With AM05, we obtain for Rb2CuCl4 (space group Cmce) a bulk modulus K of 13 GPa.

With DFT-r2SCAN, we obtain for LaMnN3 (space group P-1) a bulk modulus K of 102 GPa.